compound & space group & system & theory & remark & result \\
\hline
CaPt$_2$Zn$_9$ & I4$_1$/amd & - & r²SCAN & - & energy above the convex hull 10 meV/atom; E$_{coh}$ 2.64 eV/atom; DOS at the Fermi level 0.49 per eV per atom; γ$_{bare}$ 13.9 mJ/(mol K²); density 8.88 g/cc; formation enthalpy with spin-orbit coupling -0.408 eV/atom \\
Na$_4$LiCe$_3$Se$_8$ & R-3m & - & r²SCAN+rVV10 & - & energy above the convex hull 23 meV/atom; E$_{coh}$ 4.26 eV/atom; DOS at the Fermi level 0.89 per eV per atom; γ$_{bare}$ 33.8 mJ/(mol K²); density 4.65 g/cc \\
LaAu$_2$Si & Cmcm & - & r²SCAN & - & energy above the convex hull 119 meV/atom; E$_{coh}$ 4.54 eV/atom; DOS at the Fermi level 0.49 per eV per atom; γ$_{bare}$ 4.60 mJ/(mol K²); density 11.13 g/cc; formation enthalpy with spin-orbit coupling -0.697 eV/atom \\
Cd$_2$OS & P3m1 & - & r²SCAN & - & energy above the convex hull 139 meV/atom; E$_{coh}$ 2.88 eV/atom; DOS at the Fermi level 0.01 per eV per atom; γ$_{bare}$ 0.08 mJ/(mol K²); density 5.53 g/cc \\
Zr$_2$PtPdGa$_2$ & P-6m2 & - & PBEsol+DMFT & - & coefficient of the T-linear term in the electronic heat capacity 8.028 mJ/(mol K²) \\
TiTaB$_3$(001) slab & Cmcm & 9.2 Å thick layer & PBEsol+DMFT & - & coefficient of the T-linear term in the electronic heat capacity 5.055 mJ/(mol K²) \\
Ca$_2$P$_2$Se$_6$ & P2$_1$/c & - & r²SCAN & - & 50 K vibrational entropy 50 J/(mol K); 100 K vibrational entropy 136 J/(mol K); 200 K vibrational entropy 264 J/(mol K); 298 K vibrational entropy 352 J/(mol K); 600 K vibrational entropy 517 J/(mol K); 1000 K vibrational entropy 643 J/(mol K) \\
amorphous germanium-silicon-arsenic-selenium (30 at.% Ge, 12 at.% Si, 28 at.% As and 30 at.% Se) & - & - & r²SCAN+rVV10 & a learned potential made the glass & vibrational entropy at 300 K 4.35 k_B per atom; phonon zero-point energy 32.1 meV/atom \\
Ba$_6$PtAu$_5$ & Cmmm & - & r²SCAN & - & energy above the convex hull 32 meV/atom; E$_{coh}$ 3.69 eV/atom; DOS at the Fermi level 0.75 per eV per atom; γ$_{bare}$ 21.2 mJ/(mol K²); density 8.95 g/cc; formation enthalpy with spin-orbit coupling -0.753 eV/atom \\
MoRh$_2$Zn$_2$ & Cmmm & - & r²SCAN & - & energy above the convex hull 113 meV/atom; E$_{coh}$ 4.15 eV/atom; DOS at the Fermi level 0.46 per eV per atom; γ$_{bare}$ 5.45 mJ/(mol K²); density 9.86 g/cc \\
MoWB$_4$ & Cm & - & PBEsol+DMFT & - & coefficient of the T-linear term in the electronic heat capacity 4.620 mJ/(mol K²) \\
Cu3AgPb2S4Se2 & P1 & on the lattice of Cu3AgSn2S4Se2 & PBEsol+DMFT & - & coefficient of the T-linear term in the electronic heat capacity 17.63 mJ/(mol K²) \\
Ba2NiReO6 & Fm-3m & - & r²SCAN, quasi-harmonic to first order, at constant pressure, with the electrons' part, if any & - & C$_P$ (r²SCAN, T = 300 K) 217 J/(mol K) \\
RuIrGa$_2$ & P4/mmm & - & r²SCAN & - & energy above the convex hull 27 meV/atom; E$_{coh}$ 5.21 eV/atom; DOS at the Fermi level 0.33 per eV per atom; γ$_{bare}$ 3.08 mJ/(mol K²); density 13.21 g/cc; formation enthalpy with spin-orbit coupling -0.418 eV/atom \\
AlTiB2O6 & C2/c & - & r²SCAN+U, quasi-harmonic to first order, at constant pressure, with the electrons' part, if any & - & constant-pressure heat capacity C$_p$ at 300 K calculated with r2SCAN+U 143 J/(mol K) \\
Sr$_4$Ti$_5$Si$_4$O$_{22}$ & C2/m & - & r²SCAN & - & 50 K vibrational entropy 35 J/(mol K); 100 K vibrational entropy 140 J/(mol K); 200 K vibrational entropy 388 J/(mol K); 298 K vibrational entropy 609 J/(mol K); 600 K vibrational entropy 1106 J/(mol K); 1000 K vibrational entropy 1522 J/(mol K) \\